Computed values

| Formula | Space group | System | Functional | Remark | Formation enthalpy [eV per atom] | experiment |
|---|---|---|---|---|---|---|
| orthorhombic GdBeAlO4 | Pnma | - | r²SCAN | - | -3.32 | - |
| cubic Sc3Te4 | I-43d | - | vdW-DF2 | doubtful: it includes the strain energy of another functional's geometry | -0.84 | - |
| tetragonal Zr2FeCo | P4/mmm | - | r²SCAN | - | -0.18 | - |
| tetragonal Cr4BC | P4/mbm | - | r2SCAN+rVV10 | - | -0.04 | - |
| rhombohedral CdInSbSe | R3m | - | SevenNet-l3i5 (machine-learned potential) | - | -0.38 | - |
| tetragonal Rb3Ca2F7 | I4/mmm | - | r²SCAN | - | -3.58 | - |
| hexagonal W3MoC4 | P-6m2 | - | WC | doubtful: it includes the strain energy of another functional's geometry | -0.24 | - |
| trigonal CeMgPd2As2 | P-3m1 | - | r²SCAN | - | -0.99 | - |
| tetragonal Cs2Li2TeSe | P4mm | - | r2SCAN+rVV10 | - | -1.32 | - |
| monoclinic K4LiFe3Cl14 | C2/m | - | r2SCAN+U+rVV10 | - | -1.54 | - |
| tetragonal BaMgInSn2 | I-4m2 | - | HSE | - | -0.46 | - |
| orthorhombic GaAsO4 | C2221 | - | MACE-MPA-0 (machine-learned potential) | - | -1.66 | GaAsO4 (P3121): formation enthalpy = -240.6 kcal/mol, or -1.739 eV/atom (298 K) |
| orthorhombic Pd3Ge2 | Cmcm | - | r²SCAN | - | -0.44 | - |
| tetragonal RbGaTe2 | I4/mcm | - | r2SCAN+rVV10 | - | -0.85 | - |
| tetragonal Ta9W | P4/mmm | - | r²SCAN | - | -0.02 | - |
| rhombohedral LuZnHfN3 | R3m | - | r2SCAN+rVV10 | - | -1.55 | - |
| LaCrB4 | Pbam | - | r²SCAN | - | -0.49 | - |
| cubic KSbO3 | - | - | r²SCAN | - | -1.79 | - |
| triclinic C15H10N2OS | P-1 | - | r2SCAN+rVV10 | - | 0.04 | - |
| Ca2Ta2O7 | Fd-3m | - | r²SCAN | - | -3.31 | - |
| monoclinic Ag4Fe2InAlO8 | C2/m | - | r²SCAN | - | -1.38 | - |
| tetragonal ScPt5Sn2 | I4/mmm | - | PET-OMAD-S (machine-learned potential) | - | -0.59 | - |
| orthorhombic Lu2Ni2Al | Immm | - | LDA | - | -0.60 | - |
| orthorhombic Ag2Sb2TeSe | Pmc21 | 1 + 1 superlattice | HSE | doubtful: it includes the strain energy of another functional's geometry | -0.14 | - |
| orthorhombic Cu2NiIn | Cmcm | - | r²SCAN | - | -0.04 | - |
| tetragonal MgHfWO6 | P42nm | - | r²SCAN | - | -2.97 | - |
| tetragonal VIrPtZn | P4mm | - | r²SCAN | - | -0.57 | - |
| monoclinic Li5BiO | P21/c | - | r²SCAN | - | -1.19 | - |
| triclinic Al2Cl2I3Br | P1 | - | HSE06+D3(BJ) | - | -1.32 | - |
| rhombohedral CsCr(CO3)2 | R-3 | - | r2SCAN+U | - | -1.91 | - |
| TiRhPt | P63/mmc | - | r²SCAN | - | -0.86 | - |
| trigonal Pt2S3Te | P3m1 | - | rVV10 | - | -0.38 | - |